Simulation summary

HSE06 run on orthorhombic Ti₂MoWGe₄Si₄ (C222, No. 21) finished: unit cell volume = 347.2 Å³, number of formula units Z = 2
r2SCAN run on orthorhombic NiPtP₄ (Pna2₁, No. 33) finished: unit cell volume (24 atoms) = 350.6 Å³
WC run on tetragonal WRu₂Ir (P4/mmm, No. 123) finished: unit cell volume (Z = 1) = 56.41 Å³, volume per atom = 14.10 Å³
LDA run on rhombohedral SnB (R3m, No. 160) finished: unit cell volume (hexagonal axes, 12 atoms) = 189.6 Å³
PBEsol run on rhombohedral Au₂InSn (R3m, No. 160) finished: unit cell volume (hexagonal axes) = 270.5 Å³, number of formula units Z = 3, volume per atom = 22.54 Å³
r2SCAN run on orthorhombic MgZr₃N (Pmmm, No. 47) finished: unit cell volume (5 atoms) = 95.66 Å³, volume per atom = 19.13 Å³
r2SCAN run on HfTiO4 (P4/nbm) finished: unit cell volume (12 atoms) = 123.9 Å³
HSE06+D3 run on orthorhombic monochlorosilane (SiH₃Cl) (Cmc2₁, No. 36) finished: unit cell volume (20 atoms) = 338.8 Å³